Calculations on HfNa8P4 (Fd-3m) with r²SCAN yield an E_hull of 0.0 meV per atom, an energy of cohesion of 2.85 eV atom⁻¹, a D_calc of 2.58 g cm⁻³ and a formation energy with SOC of -0.658 eV atom⁻¹.
Calculations on NZr2 (I41/amd) with r²SCAN yield a superconducting gap Δ of 0.18 meV, a superconducting gap spread of 48 %, a London penetration length of 74 nm, a ξ of 300 nm, a phonon-enhanced Sommerfeld coefficient of 4.8 mJ/(K² mol of formula units) and a density of states at the Fermi level for both spins of 0.45 per eV per atom.